Crystal & Symmetry & Case & Theory & Remark & Thermopower at 600 K for a doping level of 1e+18 cm⁻³ [μV K⁻¹] & Thermopower at 600 K for a doping level of 1e+19 cm⁻³ [μV K⁻¹] & Thermopower at 600 K for a doping level of 1e+20 cm⁻³ [μV K⁻¹] & Thermopower at 600 K for a doping level of 1e+21 cm⁻³ [μV K⁻¹] \\
\hline
Ge$_{2}$TeSe & #160 & electrons in the conduction band & r2SCAN with spin–orbit coupling & The undoped crystal's own electrons and holes change the coefficient by 10 μV/K or more up to 10¹⁸ per cm³ at 300 K, up to 10¹⁹ at 600 K and up to 10²⁰ at 900 K, and the second set's often at heavier doping and lower temperature too. Those values hang on the gap, and on giving electrons and holes the same relaxation time. r2SCAN usually makes a gap too narrow. HSE06 gives these bands a gap of 0.30 eV & -101 & -184 & -181 & -64 \\